Computed values

compound & symmetry & theory & remark & result \\
\hline
orthorhombic Zn2Hg2SSe2Te & Pmm2 & PBEsol & - & unit cell volume (8 atoms) 206.5 Å³; volume per atom 25.82 Å³ \\
trigonal Pa2ZrN3 & P-3m1 & r2SCAN & - & volume of the unit cell 168.2 Å³; number of atoms in the cell 12; volume per atom 14.02 Å³ \\
orthorhombic Sr2ZnS3 & Pnma & HSE06 & - & unit-cell volume (Z = 4) 568.6 Å³ \\
orthorhombic Zr4Co3Ni & Pmm2 & r2SCAN & - & unit-cell volume (Z = 1) 131.0 Å³ \\
rock-salt LaTe & Fm-3m & PBE & - & cell volume V 272.6 Å³; number of atoms in the cell 8 \\
tetragonal UAgSb2 & P4/nmm & LDA & - & cell volume V 179.5 Å³; number of atoms in the cell 8 \\
cubic Mo3Mg & Pm-3n & LDA & - & cell volume (Z = 2) 120.9 Å³ \\
monoclinic P2Se5 & P2_1/c & revPBE & it relaxed far from the starting structure & unit cell volume 1746 Å³; number of formula units Z 4 \\
rhombohedral Be3CdHg3S7 & R3m & r2SCAN & - & volume of the conventional unit cell (hexagonal axes, Z = 3) 864.3 Å³ \\
cubic Pd2AlSn3 & Pn-3m & r2SCAN & - & unit cell volume (Z = 2) 255.0 Å³ \\
trigonal BaZnO2 & P3_121 & PBEsol & - & unit cell volume 198.1 Å³; number of formula units Z 3 \\
NiAgAl2 & R3m & EAM (force field) & doubtful: it relaxed to a cell whose proportions differ from the given one's by over 8% & unit cell volume (hexagonal axes) 186.1 Å³; number of formula units Z 3 \\
TaNb3C4 & P-6m2 & PET-OMAD-S (machine-learned potential) & - & volume of the conventional unit cell 103.5 Å³; number of formula units Z 1; volume per atom 12.93 Å³ \\
cubic MgZrRuRh & F-43m & HSE06 & - & cell volume (16 atoms) 254.6 Å³ \\
monoclinic Sr2ScNbO6 & P2_1/c & HSE06 & - & volume of the conventional unit cell 260.2 Å³; number of atoms in the cell 20 \\
Ba2Sr4TiO8 & I4/mmm & WC & - & conventional cell volume 529.3 Å³; number of atoms in the cell 30 \\
orthorhombic Ru3Co2NiAl6 & Cmmm & PBEsol & - & conventional cell volume 297.1 Å³; number of formula units Z 2 \\
tetragonal Ca3RuCu2 & I4_1/amd & r2SCAN & - & unit cell volume (Z = 24) 4304 Å³; volume per atom 29.89 Å³ \\
trigonal Li4Cu7S7 & P3m1 & r2SCAN & - & unit-cell volume (18 atoms) 273.2 Å³ \\
triclinic HfTi3O8 & P-1 & r2SCAN+rVV10 & - & conventional cell volume 242.2 Å³; number of formula units Z 2 \\
Sr4NiPd3Se8 & C2/m & r2SCAN & - & conventional cell volume 826.6 Å³; number of formula units Z 2 \\
L12-ordered CoPd3 & - & r2SCAN & - & unit cell volume (4 atoms) 57.04 Å³ \\
orthorhombic Ba3AuBi3 & Imm2 & r2SCAN+rVV10 & - & unit cell volume 532.0 Å³; number of formula units Z 2 \\
rhombohedral Sc3RhO6 & R-3 & r2SCAN+rVV10 & - & unit cell volume (hexagonal axes) 691.2 Å³; number of formula units Z 6 \\